Calculated properties

Calculations on AlMgNaCl₆ [P3̄1c] with r2SCAN yield an effective mass of electrons in the (001) plane of 0.52 m₀ and a conduction-band effective mass along c of 0.54 m₀.

With r2SCAN, we obtain for Cs₂NaAu₃C₆N₆ [P6₃/mmc] an effective mass of electrons in the (001) plane of 0.31 m₀ and a conduction-band effective mass along c of 2.5 m₀.

Calculations on NbTl₂OF₅ [I4mm] with r2SCAN+rVV10 yield an effective mass of electrons in the (001) plane of 9.8 m₀ and a conduction-band effective mass along c of 17 m₀.

With r2SCAN+rVV10, we obtain for PbBa₄Cl₁₀ [R3̄m] an effective mass of electrons in the (001) plane of 1.5 m₀.

With r2SCAN, we obtain for Tl3V5O14 [P31m] an effective mass of electrons in the (001) plane of 1.5 m₀.

Calculations on PuPb₂AgO₆ [R3] with r2SCAN yield an effective mass of electrons in the (001) plane of 13 m₀.

Calculations on Cu(NO3)2 [P-1] with r2SCAN+rVV10 yield an electron mass 4° off the a-axis of 3.5 m₀ and a me* at 3° from the (010) plane normal of 30 m₀.

Calculations on Na₂PoO₆H₄ [C2/c] with r2SCAN+rVV10 yield an a-axis electron effective mass of 0.65 m₀, a conduction-band effective mass normal to the (001) plane of 0.68 m₀ and an electron mass parallel to the b-axis of 0.71 m₀.

With r2SCAN+rVV10, we obtain for HgSnBrCl [Pm] an electron mass parallel to the b-axis of 0.37 m₀, an electron mass 19° off the a-axis of 0.48 m₀ and a conduction-band effective mass at 19° from the normal to the (001) plane of 0.60 m₀.

With r2SCAN+rVV10, we obtain for Er₂HoCs₃S₆ [C2/m] an a-axis electron effective mass of 0.43 m₀, an electron mass parallel to the b-axis of 0.43 m₀ and a conduction-band effective mass normal to the (001) plane of 0.55 m₀.

With r2SCAN+rVV10, we obtain for Tl2HoInI6 [R3] an effective mass of electrons in the (001) plane of 2.1 m₀ and a conduction-band effective mass along c of 1.1 m₀.

Calculations on AgLiC₂ [P6̄m2] with r2SCAN yield an effective mass of electrons in the (001) plane of 0.41 m₀ and a conduction-band effective mass along c of 0.26 m₀.